First-principles data

HSE06 hybrid DFT predicts that a (1 1 0)-oriented WSrO4 surface (space group Cmc21, #36) (3.7 Å thick film) has a calculated minimum vertical band gap of 6.259 eV.
DD-RSH-CAM gives Cs5K3S2Se2 (space group Cm) (+2.4% uniaxial strain along [100], other dimensions held) a calculated minimum vertical band gap of 4.025 eV.